Calculated properties

[r²SCAN with spin–orbit coupling] C₄H₈N₁₂O₆ (P2₁/c): valence-band spin-splitting energy = 0.00 meV, spin-splitting coefficient αVB = 0.00 eV Å, spin splitting of the conduction band = 0.00 meV, spin-splitting parameter α of the conduction band = 0.00 eV Å
[r²SCAN with spin–orbit coupling] AlGaZnO₄ (Imma): valence-band spin-splitting energy = 0.00 meV, spin-splitting coefficient αVB = 0.00 eV Å, spin splitting of the conduction band = 0.00 meV, spin-splitting parameter α of the conduction band = 0.00 eV Å
[r²SCAN with spin–orbit coupling] C2H5CdN3O5S (P-1): valence-band spin-splitting energy = 0.00 meV, spin-splitting coefficient αVB = 0.00 eV Å, spin splitting of the conduction band = 0.00 meV, spin-splitting parameter α of the conduction band = 0.00 eV Å
[r²SCAN with spin–orbit coupling] C15H11NO2 (P21): valence-band spin-splitting energy = 0.00 meV, spin splitting of the conduction band = 0.00 meV
[r²SCAN with spin–orbit coupling] BiLi₆Sb (R3̄m): valence-band spin-splitting energy = 0.00 meV, spin-splitting coefficient αVB = 0.00 eV Å, spin splitting of the conduction band = 0.00 meV, spin-splitting parameter α of the conduction band = 0.00 eV Å
[r²SCAN with spin–orbit coupling] BeCdSe₂ (Pmn2₁): valence-band spin-splitting energy = 7 meV, spin-splitting coefficient αVB = 0.39 eV Å, spin splitting of the conduction band = 0.00 meV, spin-splitting parameter α of the conduction band = 0.06 eV Å
[r²SCAN with spin–orbit coupling] TlF₅ (Cm): valence-band spin-splitting energy = 0.00 meV, spin splitting of the conduction band = 0.00 meV
[r²SCAN with spin–orbit coupling] C₁₆H₁₅NO₃S (P1̄): valence-band spin-splitting energy = 0.00 meV, spin-splitting coefficient αVB = 0.00 eV Å, spin splitting of the conduction band = 0.00 meV, spin-splitting parameter α of the conduction band = 0.00 eV Å
[r²SCAN with spin–orbit coupling] MgNa₂Si₅O₁₂ pyroxene: valence-band spin-splitting energy = 0.00 meV, spin-splitting coefficient αVB = 0.00 eV Å, spin splitting of the conduction band = 0.00 meV, spin-splitting parameter α of the conduction band = 0.00 eV Å
[r²SCAN with spin–orbit coupling] ScAg₄Y₃S₈ (R3̄m): valence-band spin-splitting energy = 0.00 meV, spin-splitting coefficient αVB = 0.00 eV Å, spin splitting of the conduction band = 0.00 meV, spin-splitting parameter α of the conduction band = 0.00 eV Å
[r²SCAN with spin–orbit coupling] C3H7NO5 (P21/c): valence-band spin-splitting energy = 0.00 meV, spin-splitting coefficient αVB = 0.00 eV Å, spin splitting of the conduction band = 0.00 meV, spin-splitting parameter α of the conduction band = 0.00 eV Å
[r²SCAN with spin–orbit coupling] Mo₂Cs₃O₆F₃ (P6₃/mmc): valence-band spin-splitting energy = 0.00 meV, spin-splitting coefficient αVB = 0.00 eV Å, spin splitting of the conduction band = 0.00 meV, spin-splitting parameter α of the conduction band = 0.00 eV Å
[r²SCAN with spin–orbit coupling] Tl3Ge2Br2Cl5 (I4/mmm): valence-band spin-splitting energy = 0.00 meV, spin-splitting coefficient αVB = 0.00 eV Å, spin splitting of the conduction band = 0.00 meV, spin-splitting parameter α of the conduction band = 0.00 eV Å
[r²SCAN with spin–orbit coupling] TcCs₃N₃ (C2/m): valence-band spin-splitting energy = 0.00 meV, spin-splitting coefficient αVB = 0.00 eV Å, spin splitting of the conduction band = 0.00 meV, spin-splitting parameter α of the conduction band = 0.00 eV Å
[r²SCAN with spin–orbit coupling] ScLiCs₂As₂ (Ibam): valence-band spin-splitting energy = 0.00 meV, spin-splitting coefficient αVB = 0.00 eV Å, spin splitting of the conduction band = 0.00 meV, spin-splitting parameter α of the conduction band = 0.00 eV Å
[r²SCAN with spin–orbit coupling] (C4H4N2)(C4H4O4) (P-1): valence-band spin-splitting energy = 0.00 meV, spin-splitting coefficient αVB = 0.00 eV Å, spin splitting of the conduction band = 0.00 meV, spin-splitting parameter α of the conduction band = 0.00 eV Å
[r²SCAN with spin–orbit coupling] TiAgRbBr₆ (P312): valence-band spin-splitting energy = 19 meV, spin splitting of the conduction band = 0.00 meV
[r²SCAN with spin–orbit coupling] AlH2Cl3 (Cmcm): valence-band spin-splitting energy = 0.00 meV, spin-splitting coefficient αVB = 0.00 eV Å, spin splitting of the conduction band = 0.00 meV, spin-splitting parameter α of the conduction band = 0.00 eV Å
[r²SCAN with spin–orbit coupling] Na2TlSbS4 (P-421c): valence-band spin-splitting energy = 11 meV, spin splitting of the conduction band = 82 meV
[r²SCAN with spin–orbit coupling] GaLaSrO₄ (Cmcm): valence-band spin-splitting energy = 0.00 meV, spin-splitting coefficient αVB = 0.00 eV Å, spin splitting of the conduction band = 0.00 meV, spin-splitting parameter α of the conduction band = 0.00 eV Å
[r²SCAN with spin–orbit coupling] WCs₂Br₄F₂ (I4/mmm): valence-band spin-splitting energy = 0.00 meV, spin-splitting coefficient αVB = 0.00 eV Å, spin splitting of the conduction band = 0.00 meV, spin-splitting parameter α of the conduction band = 0.00 eV Å
[r²SCAN with spin–orbit coupling] TlLu2F7 (Cmmm): valence-band spin-splitting energy = 0.00 meV, spin-splitting coefficient αVB = 0.00 eV Å, spin splitting of the conduction band = 0.00 meV, spin-splitting parameter α of the conduction band = 0.00 eV Å
[r²SCAN with spin–orbit coupling] Ca₆Si₂O (Fm3̄m): valence-band spin-splitting energy = 0.00 meV, spin-splitting coefficient αVB = 0.00 eV Å, spin splitting of the conduction band = 0.00 meV, spin-splitting parameter α of the conduction band = 0.00 eV Å
[r²SCAN with spin–orbit coupling] Ge₂SiF₈ (C2/m): valence-band spin-splitting energy = 0.00 meV, spin-splitting coefficient αVB = 0.00 eV Å, spin splitting of the conduction band = 0.00 meV, spin-splitting parameter α of the conduction band = 0.00 eV Å